crystal; symmetry; system; functional; remark; result
triclinic C15H14F3N3O3; P-1; -; r2SCAN+rVV10; -; "energy above hull 363 meV/atom; cohesive energy 4.87 eV/atom; density 1.56 g/cm³"
Y4CoPd3; Pmm2; -; r2SCAN meta-GGA; metallic, and in good metals electrons carry most of the heat; "bulk over shear modulus 2.94; longitudinal sound speed 4.11 km/s; transverse sound speed 1.99 km/s; mean sound speed 2.23 km/s; Debye temperature 238 K; minimum lattice thermal conductivity 0.58 W/(m K)"
monoclinic IrLa6P2S3; C2/m; -; r2SCAN+rVV10; -; "absorption of a small sphere in water (400 to 700 nm) 9.0 μm²/μm³; absorption of a small sphere in water (700 to 1350 nm) 16 μm²/μm³"
rhombohedral CrNiF6; R-3; at the lattice parameters of NiMoF6; r2SCAN+SOC; -; "largest spin moment on one atom 1.909 μB; largest orbital moment on one atom, in size 0.091 μB"
tetragonal CrMoTaC; P4/nmm; -; r2SCAN meta-GGA; -; "density 10.82 g/cm³; energy above competing phases 25 meV/atom; cohesive energy 6.50 eV/atom; states at Fermi level 0.26 per eV per atom"
tetragonal GaInAu2La; P4/nmm; -; r2SCAN meta-GGA; -; "colour CIELAB (L*) 80; colour CIELAB (a*) -2; colour CIELAB (b*) 14; colour CIELAB (C*) 15"
orthorhombic Cu3PtPd4; Immm; -; r2SCAN meta-GGA; -; mean interband ε2 from 800 to 2500 nm 62
Cr0.5Nb1.5AlC; P63/mmc; configurationally random alloy; r2SCAN meta-GGA; -; "mean nearest neighbour distances (Nb–C) 2.17 Å; mean nearest neighbour distances (Cr–C) 2.08 Å"
rhombohedral ordered Mg0.5Zn0.5Te0.5Se0.5; R3m; -; r2SCAN meta-GGA; -; "band edge's slope at 300 K (valence edge at a fixed lattice) 0.28 meV/K; band edge's zero point shift (valence edge at a fixed lattice) 44 meV; band edge's shift at 300 K (valence edge at a fixed lattice) 107 meV"
La2CoAg; P21/m; -; DFT-LDA; doubtful: it includes the strain energy of another functional's geometry; energy of formation -0.09 eV/atom
trigonal InScAg2O4; P-3m1; absolute temperature 600 K; r2SCAN meta-GGA; -; "lattice thermal conductivity within one 100 nm grain (a) 6.0 W/(m K); lattice thermal conductivity within one 100 nm grain (b) 6.0 W/(m K); lattice thermal conductivity within one 100 nm grain (c) 7.1 W/(m K)"
Cs2HgAsBr6; Fm-3m; (111) surface; r2SCAN+rVV10; -; surface energy 0.10 J/m2
monoclinic W2SrO6; C2/m; -; r2SCAN+U; -; "nearest neighbours (W–O) 1.89 Å; nearest neighbours (Sr–O) 2.54 Å"
Bi3(TeO6)(BO3); P63; -; SCAN; -; energy of formation -1.48 eV/atom
Fd-3m ZnAl2O4(111) on P63/mmc WSe2(0001); -; -; r2SCAN+rVV10; -; shortest distance across 2.37 Å
monoclinic Ga2Ba3Sb4; C2/m; (1 0 0) surface plane, terminated by Sb over Ga; r2SCAN+rVV10; -; tensile surface stress averaged over directions 0.5 N/m
orthorhombic Cu3PSe4; Pmn21; copper self-interstitial, in the growth regime where the defect forms most readily; r2SCAN with HSE06 band edges; further charges may be stable; "formation energy with Fermi level at valence band top (charge +1) 0.76 eV; formation energy with Fermi level at valence band top (charge -1) 2.38 eV"
cubic Cr4TaTi; F-43m; neutral titanium vacancy defect, 24 atoms per supercell, pure elements as reference; optPBE-vdW; doubtful: it includes the strain energy of another functional's geometry; defect formation energy 4.59 eV
Li4Ge3SiO10; P1; -; r2SCAN meta-GGA; -; bulk modulus 62 GPa
cubic perovskite NdAlO3; Pm-3m; electrons; r2SCAN with spin–orbit coupling; -; "Seebeck coefficient at 300 K (doping 1e+18 per cm³) -442 μV/K; Seebeck coefficient at 300 K (doping 1e+19 per cm³) -248 μV/K; Seebeck coefficient at 300 K (doping 1e+20 per cm³) -89 μV/K; Seebeck coefficient at 300 K (doping 1e+21 per cm³) -22 μV/K"
triclinic C8H5N5; P-1; -; r2SCAN+rVV10; -; "bulk over shear modulus 2.14; longitudinal sound speed 3.86 km/s; transverse sound speed 2.07 km/s; mean sound speed 2.31 km/s; Debye temperature 309 K; minimum lattice thermal conductivity 0.90 W/(m K)"
orthorhombic ZnPdSc; Cmcm; -; r2SCAN meta-GGA; -; "superconducting temperature at other mu star (0.10) 0.31 K; superconducting temperature at other mu star (0.16) 0.00 K"
rhombohedral AgSr2Si; R3m; -; r2SCAN+rVV10; -; "unscreened plasma energy of free electrons 2.60 eV; least unscreened plasma energy over polarisations 1.98 eV; lowest plasmon 8.49 eV; sunlight absorbed by an opaque piece 53 %; daylight through a 10 nm film 44 %; width of hyperbolic range 0.00 eV"
rhombohedral TaScP2; R-3m; -; WC; -; computed band gap 0.00 eV
RbScGaF7; Amm2; -; HSE06+BSE; -; "binding energy of the lowest direct exciton 1.510 eV; energy of the lowest bright exciton 6.078 eV; refractive index at 589 nm with excitons 1.596"
rhombohedral Mo2O3; R-3c; (0001) surface plane; r2SCAN meta-GGA; -; work function 4.61 eV
CaMg3SiN4; I41/a; Li on Mg's site, site 16f at 0.02 0.09 0.06; r2SCAN with HSE06 band edges; further charges may be stable; "transition level above valence band (0/-1) 0.82 eV; transition level below conduction band (0/-1) 2.88 eV"
alpha-quartz SiO2; P3221; vacancy-arsenic pair (Vac_Si–As_Si); HSE06 hybrid DFT; As_Si–v_Si(-3) may not be converged; "metastable transition level above valence band (-2/-3) 5.09 eV; metastable transition level below conduction band (-2/-3) 2.69 eV; metastable transition level above valence band (-3/-4) 7.31 eV; metastable transition level below conduction band (-3/-4) 0.47 eV"
orthorhombic AuAgZr2; Pmma; -; r2SCAN meta-GGA; -; "elastic constant (C44) 76.0 GPa; elastic constant (C55) 74.7 GPa; elastic constant (C66) 35.6 GPa"
orthorhombic Ag3TeS4; Pmn21; -; r2SCAN+rVV10; -; "electrons per atom (filled shells, Ag 4d) 9.8; band centre from the Fermi level (filled shells, Ag 4d) -3.50 eV; electrons per atom (filled shells, Te 5s) 1.8; band centre from the Fermi level (filled shells, Te 5s) -12.49 eV; electrons per atom (filled shells, Te 5p) 3.1; electrons per atom (filled shells, S 3p) 4.7"
orthorhombic Sb3AsS6; Pmc21; -; r2SCAN meta-GGA; signs depend on the cell's orientation; "second-harmonic coefficient (d31) 73.6 pm/V; second-harmonic coefficient (d32) -13.7 pm/V; second-harmonic coefficient (d33) -6.79 pm/V"
RuAl(110)/NaCl(110) (rock salt structure); -; -; r2SCAN+rVV10; this method failed a lab check: a work of adhesion's change between two substrates; "work of separation 0.53 J/m²; work of adhesion (at most twice the metal's surface energy) 0.53 J/m²; contact angle 144 degrees"